DFT (r2SCAN) run on HfCu2Zn10 [Fmmm] finished: states at Fermi level with spin-orbit coupling = 0.23 per eV per atom, cohesive energy with spin-orbit coupling = 2.34 eV/atom
DFT (r2SCAN) run on V2MnPd8 [C2/m] finished: site moments (V) = -1.67 μB, site moments (Mn) = 4.15 μB
DFT (r2SCAN) run on B1 ZnO, +0.75% uniaxial strain along [001] finished: density = 6.888 g/cm³, mean distance to the nearest neighbour = 2.133 Å, shortest distance from Zn to its first shell of neighbours = 2.133 Å, longest distance from Zn to its first shell of neighbours = 2.155 Å, mean transverse strain = -0.277 %; vs expt.: unstrained ZnO (rock salt, Fm-3m): density = 6.91 g/cm³
DFT (r2SCAN) run on Ga5Al3Bi8 [Amm2] finished: density of states within about 0.4 eV of the Fermi level = 0.064 states/eV per atom